First-principles data

| formula | symmetry | functional | remark | ΔE_mix vs. P-3m1 BaCd₂As₂ and P-3m1 SrCd₂As₂ [meV/atom] |
|---|---|---|---|---|
| Cd₄SrBaAs₄ | C2/m | LDA | doubtful: it includes the strain energy of another functional's geometry | 4.766 |